Simulation summary

At the r2SCAN level, YNb2Ga2 (I4/mmm) shows a worst-axis ρ_0λ of 12.6 ×10⁻¹⁶ Ω m². At the r2SCAN level, YRuAl4 (Pmma) shows a worst-axis ρ_0λ of 27.6 ×10⁻¹⁶ Ω m². At the r2SCAN level, Y3Au2In (P4/mmm) shows a worst-axis ρ_0λ of 17.1 ×10⁻¹⁶ Ω m². At the r2SCAN+rVV10 level, Ba5InI4 (I4/m) shows a worst-axis ρ_0λ of 74.2 ×10⁻¹⁶ Ω m². According to r2SCAN, BaPt3AuGa (P-6m2) has a worst-axis ρ_0λ of 30.6 ×10⁻¹⁶ Ω m². At the r2SCAN level, CaYAg10 (Pmmm) shows a worst-axis ρ_0λ of 18.6 ×10⁻¹⁶ Ω m². At the r2SCAN level, Sc3Zr13 (Amm2) shows a worst-axis ρ_0λ of 25.5 ×10⁻¹⁶ Ω m². At the r2SCAN level, LaCo2AsN (Cmcm) shows a worst-axis ρ_0λ of 36.9 ×10⁻¹⁶ Ω m². According to r2SCAN, Ni4Ge3Si (Pm) has a worst-axis ρ_0λ of 15.7 ×10⁻¹⁶ Ω m². According to r2SCAN, Ba2SrYO4 (P2/m) has a worst-axis ρ_0λ of 41.1 ×10⁻¹⁶ Ω m². At the r2SCAN level, Sr3Zn2Ga4 (C2/m) shows a worst-axis ρ_0λ of 30.2 ×10⁻¹⁶ Ω m². At the r2SCAN+rVV10 level, PdAuBi4 (I4/mcm) shows a worst-axis ρ_0λ of 18.8 ×10⁻¹⁶ Ω m². At the r2SCAN+rVV10 level, AuAsTe2 (P4/mmm) shows a worst-axis ρ_0λ of 8.24 ×10⁻¹⁶ Ω m². According to r2SCAN, NbW5 (Cmmm) has a worst-axis ρ_0λ of 10.6 ×10⁻¹⁶ Ω m². At the r2SCAN level, La2Mg4RhAg (Amm2) shows a worst-axis ρ_0λ of 43.2 ×10⁻¹⁶ Ω m². At the r2SCAN+rVV10 level, BiPt2Se3 (P-3m1) shows a worst-axis ρ_0λ of 18.4 ×10⁻¹⁶ Ω m². According to r2SCAN, Pt2AgB (Cmcm) has a worst-axis ρ_0λ of 28.1 ×10⁻¹⁶ Ω m². At the r2SCAN level, Li4Rh2TlIn (P-4m2) shows a worst-axis ρ_0λ of 11.8 ×10⁻¹⁶ Ω m². According to r2SCAN, HfAu4 (I4/m) has a worst-axis ρ_0λ of 29.1 ×10⁻¹⁶ Ω m². According to r2SCAN, Ta2V3Mn (R-3m) has a worst-axis ρ_0λ of 17.8 ×10⁻¹⁶ Ω m². According to r2SCAN, Tl2Cr2VSe6 (C2/m) has a worst-axis ρ_0λ of 110 ×10⁻¹⁶ Ω m² and a transport spin polarization of 43 %. According to r2SCAN, MgCuAl (Fmmm) has a worst-axis ρ_0λ of 16.4 ×10⁻¹⁶ Ω m². According to r2SCAN, Sr2Cu4ZnGe3 (P-4m2) has a worst-axis ρ_0λ of 20.1 ×10⁻¹⁶ Ω m². At the r2SCAN level, Sr2Pd2Al (Fdd2) shows a worst-axis ρ_0λ of 41.6 ×10⁻¹⁶ Ω m².